Within r2SCAN, LiZr3C2ON (P4/mmm) is found to have a calculated band gap of 0.00 eV.
intermetallic FeIn3 (P4_2/mnm) was studied in r2SCAN (remark: doubtful: a missing or small moment may come from starting with too little spin, or none), where its calculated band gap equals 0.37 eV.